Computed values

Calculations on Pd10SeS7 (P1) (+2% uniaxial strain along [010]) with r2SCAN yield a longest distance from Pd to its first shell of neighbours of 2.735 Å and a mean transverse strain of -0.828 %.